{"compound": "Ti3NbC2P2", "space_group": "P3m1, no. 156", "method": "DFT-r2SCAN", "real part of the relative permittivity at 633 nm": 5.5, "imaginary part of the dielectric function at 633 nm": 19}
{"compound": "LaGa2Al2", "space_group": "P4/nmm", "method": "DFT-r2SCAN", "real part of the relative permittivity at 633 nm": -3.6, "imaginary part of the dielectric function at 633 nm": 27}